compound; symmetry; theory; bulk over shear modulus; longitudinal sound speed [km/s]; transverse sound speed [km/s]; mean sound speed [km/s]; Debye temperature [K]; minimum lattice thermal conductivity [W/(m K)]
monoclinic C12H8O2N4; C2/m, monoclinic; r2SCAN+rVV10; 2.44; 3.96; 2.04; 2.28; 323; 1.0